Computed values

Compound, Space group, Functional, Result
Zr2Se3S, Pmn2_1, r2SCAN+rVV10, pressure derivative of the band gap -59.1 meV/GPa; theoretical volume deformation potential of the band gap a_V 1.61 eV; theoretical dE_g^dir/d ln V 1.69 eV; bulk modulus (K) 27.3 GPa
SrCa8As6, R-3, r2SCAN+rVV10, pressure derivative of the band gap -99.8 meV/GPa; theoretical volume deformation potential of the band gap a_V 3.82 eV; theoretical dE_g^dir/d ln V 2.66 eV; bulk modulus (K) 38.3 GPa
Y2AgBiO6, R3, DFT-r2SCAN, pressure derivative of the band gap -22.0 meV/GPa; theoretical volume deformation potential of the band gap a_V 2.06 eV; theoretical dE_g^dir/d ln V 2.92 eV; bulk modulus (K) 93.7 GPa
Cs4Ga2Se5, P-1, r2SCAN+rVV10, pressure derivative of the band gap 20.7 meV/GPa; theoretical volume deformation potential of the band gap a_V -0.29 eV; theoretical dE_g^dir/d ln V -0.19 eV; bulk modulus (K) 14.2 GPa
Sr2AgBi, Fm-3m, r2SCAN+rVV10, pressure derivative of the band gap -28.5 meV/GPa; theoretical volume deformation potential of the band gap a_V 1.02 eV; theoretical dE_g^dir/d ln V -1.16 eV; bulk modulus (K) 35.9 GPa
Mg7FeSi4O16, P-1, r2SCAN+U, pressure derivative of the band gap -2.7 meV/GPa; theoretical volume deformation potential of the band gap a_V 0.35 eV; theoretical dE_g^dir/d ln V 0.31 eV; logarithmic volume derivative of the magnetic moment 0.00; bulk modulus (K) 130 GPa
Ba6Sb2AsN, P2_1/c, r2SCAN+rVV10, pressure derivative of the band gap -23.4 meV/GPa; theoretical volume deformation potential of the band gap a_V 0.77 eV; theoretical dE_g^dir/d ln V 0.77 eV; bulk modulus (K) 33.0 GPa
NiV2Se4, P-3m1, r2SCAN+rVV10, pressure derivative of the band gap -33.4 meV/GPa; theoretical volume deformation potential of the band gap a_V 1.53 eV; theoretical dE_g^dir/d ln V 1.33 eV; logarithmic volume derivative of the magnetic moment 0.45; bulk modulus (K) 45.7 GPa